Computed values

formula, symmetry, theory, remark, result
La4ZnTe3, "Cmmm, no. 65", r2SCAN+rVV10, -, unit cell volume 528.8 Å³; number of formula units Z 2
In3Al4Sb7, "R3m, no. 160", GGA-PBEsol, -, conventional cell volume (hexagonal axes) 1319 Å³; number of atoms in the cell 42
Hf3Cu2Zn, "P4/mmm, no. 123", r²SCAN, doubtful, unit cell volume 102.4 Å³; number of formula units Z 1
Cu2NiSn, Fm-3m, GGA-PBEsol, -, unit cell volume 213.6 Å³; number of formula units Z 4
In3GaN4, "Cm, no. 8", PET-OMat-S (machine-learned potential), -, unit-cell volume 239.1 Å³; number of atoms in the cell 16
Rb5Sr2As3, "I4/mmm, no. 139", MACE-MPA-0 (machine-learned potential), -, volume of the unit cell (20 atoms) 789.3 Å³
Pt2NiCu3, I41/amd, MACE-MPA-0 (machine-learned potential), -, volume of the conventional unit cell (Z = 4) 315.4 Å³
Au3Hg2In3Se8, "P-4, no. 81", DFT-LDA, -, unit-cell volume 441.3 Å³; number of formula units Z 1
InAlTe2, C2/m, SevenNet-0 (machine-learned potential), -, cell volume (8 atoms) 235.7 Å³
TmV3CdO8, Cc, PBE+U, -, unit cell volume 657.3 Å³; number of formula units Z 4; volume per atom 12.64 Å³
TiHfCO, P4/mmm, GGA-PBEsol, -, unit cell volume (Z = 1) 43.00 Å³
Mg2CdZn2Se5, "I-4m2, no. 119", r²SCAN, -, cell volume (20 atoms) 505.2 Å³; volume per atom 25.26 Å³